| Formula | Space group | Method | Calculated band gap of the junction's crystal, with spin-orbit coupling [eV] |
|---|---|---|---|
| Mg₄SiS₆ | Cc, monoclinic | HSE06 with spin-orbit coupling, on the junction's k-mesh | 3.81 |